First-principles data

Y3Si2N3O4 (space group No. 119) by MACE-MPA-0 (machine-learned potential) -> lowest optical-branch frequency at the BZ center (negative for an imaginary mode) 104.1 cm-1
Ga2BaB2O7 (space group No. 63), 600 K by r2SCAN meta-GGA -> intragranular κ_lat along the a axis (grain size 100 nm) 1.6 W m-1 K-1, κ_L along b in a single 100 nm grain 1.8 W m-1 K-1, lattice thermal conductivity along the c axis within a single 100 nm grain 2.0 W m-1 K-1